DyRhH2 (P4/mmm) was studied in DFT-r2SCAN, where its volume of the conventional unit cell equals 45.60 Å³ and its number of formula units Z equals 1.
triclinic Zn$_8$Si$_{18}$O$_{41}$(BO$_3$)$_2$ (P1) was studied in DFT-r2SCAN, where its conventional cell volume equals 998.2 Å³, its number of atoms in the cell equals 75 and its volume per atom equals 13.31 Å³.
tetragonal Ti$_2$TaBi (P4/mmm) was studied in DFT-HSE06, where its unit-cell volume (4 atoms) equals 74.25 Å³ and its volume per atom equals 18.56 Å³.
Within DFT (LDA), rhombohedral Sr$_2$MgAg (R3m) is found to have a conventional cell volume (hexagonal axes) of 422.6 Å³ and a number of atoms in the cell of 12.
Within rev-vdW-DF2, orthorhombic Au$_2$O(SeO$_3$)$_2$ (Pba2) is found to have a cell volume (22 atoms) of 324.5 Å³.
trigonal NbPtS$_2$Se$_2$ (P3m1) was studied in PBE+D3(BJ), where its cell volume V equals 121.2 Å³ and its number of atoms in the cell equals 6.
Within DFT-PBEsol, orthorhombic MgCN$_2$ (F222) is found to have a volume of the conventional unit cell (16 atoms) of 223.4 Å³.
xenotime ErPO$_4$ was studied in RPBE, where its unit-cell volume equals 296.9 Å³ and its number of formula units Z equals 4.
orthorhombic HfTa$_2$C (Cmmm) was studied in DFT-r2SCAN, where its conventional cell volume (Z = 2) equals 128.2 Å³.
fluorite-type CoSi2 (Fm-3m) was studied in r2SCAN+rVV10, where its unit cell volume equals 149.4 Å³ and its number of formula units Z equals 4.
tetragonal Cd$_3$BeTe$_4$ (I-42m) was studied in r2SCAN+rVV10, where its unit cell volume (Z = 2) equals 496.5 Å³ and its volume per atom equals 31.03 Å³.
orthorhombic LiIO$_3$ (Pna2$_1$) was studied in DFT-r2SCAN, where its conventional cell volume equals 285.0 Å³ and its number of formula units Z equals 4.
Within DFT-PBE, hexagonal WS$_3$ (P6/mmm) is found to have a unit cell volume (Z = 3) of 336.0 Å³.
Cd2Hg2ZnSe5 (Cm) was studied in DFT (LDA), where its cell volume equals 532.8 Å³ and its number of formula units Z equals 2.
Within DFT-PBEsol, HfPdAs (P-62m) is found to have a cell volume V (9 atoms) of 149.4 Å³ and a volume per atom of 16.60 Å³.
Within rSCAN, cubic CrH$_3$ (Pm-3m) is found to have a volume of the conventional unit cell (4 atoms) of 21.18 Å³ and a volume per atom of 5.295 Å³.
Rb2KInF6 (R3) was studied in DFT-r2SCAN, where its unit cell volume (hexagonal axes) equals 599.1 Å³ and its number of atoms in the cell equals 30.
Within DFT-PBEsol, monoclinic SrZrNi$_4$P$_4$ (C2/m) is found to have a cell volume (20 atoms) of 273.1 Å³.
Within DFT-PBE, orthorhombic ErRhZn (Pnma) is found to have a unit cell volume of 223.6 Å³ and a number of formula units Z of 4.
Within DFT-PBEsol, tetragonal Cu$_2$IrMg (P4/mmm) is found to have a cell volume (Z = 1) of 52.61 Å³.
CaCdCl4 (C2/m) was studied in PBE+D3(BJ), where its unit cell volume (Z = 2) equals 312.1 Å³.
Within revTPSS, hexagonal Cr$_2$N (P6$_3$/mmc) is found to have a cell volume V (6 atoms) of 54.79 Å³ and a volume per atom of 9.132 Å³.
Within GFN1-xTB (tight binding), tetragonal HfGeSi$_4$N$_8$ (I-4) is found to have a unit-cell volume of 316.5 Å³ and a number of formula units Z of 2.
Within DFT-r2SCAN, orthorhombic SrScAsH$_2$ (Cmcm) is found to have a volume of the conventional unit cell of 341.4 Å³, a number of atoms in the cell of 20 and a volume per atom of 17.07 Å³.